First-principles data

DFT (PBEsol) predicts that Ga$_2$SbBi (I$\bar{4}$2d) has a density of states within about 0.4 eV of the Fermi energy of 0.073 states/eV per atom.
DFT-LDA gives a neutral Y vacancy in MgY$_2$ScC (P4/mmm) (30-atom cell) a density of states within about 0.4 eV of the Fermi energy of 0.950 states/eV per atom.
revTPSS gives IrRhPt$_4$Al$_6$ (I4/mmm) a density of states within about 0.4 eV of the Fermi energy of 0.305 states/eV per atom.
r2SCAN meta-GGA predicts that a Pb substitutional on Ag (site 3 of 4) in CaMgAg$_6$ (Pmm2) (1 in 24) has a density of states within about 0.4 eV of the Fermi energy of 0.298 states/eV per atom.
DFT (PBEsol) predicts that TiV$_2$Co$_6$Sn$_3$ (Immm) has a density of states within about 0.4 eV of the Fermi energy of 0.950 states/eV per atom, a spin polarisation of the electronic states near the Fermi level of 12.47 % and a max. atomic spin moment m$_s$ of 1.046 μB.
TASK predicts that WRh2Cu (I4/mmm) has a density of states within about 0.4 eV of the Fermi energy of 0.421 states/eV per atom.
r2SCAN+D3(BJ) gives Ta2WPtSe8 (P-6m2) a density of states within about 0.4 eV of the Fermi energy of 0.512 states/eV per atom.
DFT (PBEsol) gives a neutral Ti-on-Pt antisite in TiPtCuAl (F-43m) (32-atom cell) a density of states within about 0.4 eV of the Fermi energy of 0.652 states/eV per atom.
LAK predicts that Ag3SbO4 (P-43n) (+1% uniaxial strain along [110]) has a density of states within about 0.4 eV of the Fermi energy of 0.368 states/eV per atom.
r2SCAN+rVV10 predicts that a Pt substitutional on Si in D03 triiron silicide (1 in 8) has a density of states within about 0.4 eV of the Fermi energy of 0.735 states/eV per atom, a spin polarisation of the electronic states near the Fermi level of -45.77 %, a net spin magnetisation per cell of 56.02 μB and a max. atomic spin moment m$_s$ of 2.690 μB.
DFT (PBEsol) gives Cd substituting for Ga (site 7 of 7) in Ti5Ga11 (P4mm) (4.55% Cd) a density of states within about 0.4 eV of the Fermi energy of 0.421 states/eV per atom.
vdW-DF predicts that Sr$_2$PtCd$_3$Ga$_4$ (P$\bar{4}$m2) has a density of states within about 0.4 eV of the Fermi energy of 0.423 states/eV per atom.
r2SCAN+SOC predicts that a Ga substitutional on Si in Zr$_2$MoSi$_2$ (P4/mbm) (1 in 12) has a density of states within about 0.4 eV of the Fermi energy of 0.363 states/eV per atom.
r2SCAN meta-GGA predicts that RhCo$_3$Ni$_2$ (Pm) has a density of states within about 0.4 eV of the Fermi energy of 0.844 states/eV per atom, a spin polarisation of the electronic states near the Fermi level of -63.75 % and a max. atomic spin moment m$_s$ of 2.037 μB.
DFT (PBEsol) predicts that a neutral In-on-Pd antisite (next to 4 In and 8 Pd) in Pd5AuIn2 (I4/mmm) (32-atom cell) (remark: doubtful) has a density of states within about 0.4 eV of the Fermi energy of 0.315 states/eV per atom.
DFT-LDA gives WTlOI$_2$Br$_2$ (C2/m) a density of states within about 0.4 eV of the Fermi energy of 0.545 states/eV per atom, a G$_{VRH}$ of 25.60 GPa, an aggregate Young's modulus Y (VRH) of 64.56 GPa, a maximum phonon frequency at Γ (simulation cell) of 594.1 1/cm and a VRH Poisson's ratio of 0.261.